Calculated properties

| Crystal | Space group | System | Functional | Remark | Result |
|---|---|---|---|---|---|
| MgGa2SnAs4 (magnesium gallium tin arsenide) | I-42m | Cr_Sn center | r2SCAN+rVV10 with HSE06 band edges | further charges may be stable | zero phonon line (electron capture at charge 0) 0.64 eV; relaxation energy (electron capture at charge 0) 0.17 eV; mean phonon energy (electron capture at charge 0) 22 meV; lower bound on the Huang Rhys factor (electron capture at charge 0) 8.0; classical barrier to nonradiative capture (electron capture at charge 0) 0.31 eV; emission peak if radiative (electron capture at charge 0) 0.47 eV |
| CdIn4As4Se | R3m | O on As's site, site 3a at 0 0 0.05 | r2SCAN+rVV10 with HSE06 band edges | - | transition level above valence band (+1/0) 0.43 eV; transition level below conduction band (+1/0) 0.01 eV |
| intermetallic Mn3Al10 | P6_3/mmc | dilute La impurity | r2SCAN | it replaces Al | heat of solution at saturation 2.71 eV; change of volume 23.5 Å³ per solute atom |
| defect chalcopyrite CdAl2Te4 | I-4 | Si_Al center, site 2b, x/a = 0, y/b = 0, z/c = 0.5 | r2SCAN+rVV10 with HSE06 band edges | - | zero phonon line (hole capture at charge 0) 1.76 eV; relaxation energy (hole capture at charge 0) 0.30 eV; mean phonon energy (hole capture at charge 0) 20 meV; lower bound on the Huang Rhys factor (hole capture at charge 0) 15.2; classical barrier to nonradiative capture (hole capture at charge 0) 1.75 eV; emission peak if radiative (hole capture at charge 0) 1.46 eV |